At the r2SCAN + SOC level, GaGeS (R-3m, No. 166) (remark: The undoped crystal's own electrons and holes change the coefficient by 10 μV/K or more up to 10¹⁸ per cm³ at 600 K and up to 10¹⁹ at 900 K, and the second set's often at heavier doping and lower temperature too. Those values, of which some even have their sign reversed, hang on the gap, and on giving electrons and holes the same relaxation time. r2SCAN usually makes a gap too narrow. HSE06 gives these bands a gap of 0.67 eV) shows an undoped Seebeck coefficient at 300 K in the density-of-states scattering model of -485 uV/K, an undoped Seebeck coefficient at 600 K in the density-of-states scattering model of -263 uV/K and an undoped Seebeck coefficient at 900 K in the density-of-states scattering model of -184 uV/K.
At the r2SCAN level, the (20-1) surface of NbP2 (C2/m) (ending in P over P and Nb) shows a work function φ of 5.08 eV.